Ti (Fm-3m) | LDA | cell volume (4 atoms) 64.47 Å³
Ti₆TlO₄N₄ (P2₁/m) | r²SCAN | volume of the conventional unit cell (Z = 4) 712.2 Å³ | volume per atom 11.87 Å³
Sr₃Na₃AsSb₂ (P6̄2m) | MS0 | unit-cell volume 275.8 Å³ | number of formula units Z 1
ZrCaO₃ (Cmcm) | r²SCAN | conventional cell volume (Z = 4) 252.6 Å³
FeRuCe₂Si₂ (P4̄m2) | PBEsol | unit cell volume 110.1 Å³ | number of atoms in the cell 6
ScBa₂O₃F (P4/nmm) | PBEsol | volume of the unit cell (14 atoms) 228.8 Å³
CuK₂Rb₃AsP (R3m) | r²SCAN | volume of the unit cell (hexagonal axes) 762.3 Å³ | number of atoms in the cell 24
In₂Ni (Fm3̄m) | LDA | conventional cell volume 221.4 Å³ | number of formula units Z 4
Sr₄SSe₃ (P4/mmm) | r²SCAN | unit cell volume 241.1 Å³ | number of formula units Z 1
GaInP₂ (R3̄m) | PET-MAD-S 1.6 (machine-learned potential) | unit cell volume (hexagonal axes) 224.3 Å³ | number of formula units Z 3
Hg₂Cd₃MgTe₆ (P3m1) | r²SCAN | unit-cell volume 421.6 Å³ | number of formula units Z 1
RaTcO3 (P63/mmc) | r²SCAN | unit cell volume (20 atoms) 289.4 Å³ | volume per atom 14.47 Å³
Ta₂LiNaO₆ (R32) | SevenNet-l3i5 (machine-learned potential) | cell volume (hexagonal axes) 348.8 Å³ | number of formula units Z 3
Li3LuBi2 (I-42d) | r²SCAN | unit-cell volume (24 atoms) 649.4 Å³
CoNiF₆ (R3̄) | r²SCAN | volume of the conventional unit cell (hexagonal axes) 259.2 Å³ | number of formula units Z 3
ZnAg₂SiO₄ (Pc) | MACE-MPA-0+D3(BJ) (machine-learned potential) | cell volume 211.2 Å³ | number of formula units Z 2